We ran r2SCAN + SOC on monoclinic CaNb10O18 (Pc) and found that its valence-band spin splitting Δ_v is 0.00 meV and its energy separation of the spin-split conduction bands is 0.00 meV.

When tetragonal Rb4Cd3Br10 (I4/mmm) is calculated with r2SCAN + SOC, the valence-band spin splitting Δ_v is 0.00 meV, the valence-band spin-splitting coefficient α is 0.00 eV Å, the energy separation of the spin-split conduction bands is 0.00 meV and the spin-splitting strength α in the conduction band is 0.00 eV Å.